Simulation summary

ZnMoO₄ (P2/c) by HSE06 => cell volume (12 atoms) 132.0 Å³
Sr₂Au₂AsSb (P-6m2) by MACE-MPA-0 (machine-learned potential) => cell volume 162.5 Å³, number of formula units Z 1, volume per atom 27.08 Å³
LaAgMgSe3 (P-1) by r2SCAN+rVV10 => cell volume (Z = 4) 560.6 Å³, volume per atom 23.36 Å³
anti-Ruddlesden-Popper Ca₄Sb₂O by LDA => cell volume (14 atoms) 336.7 Å³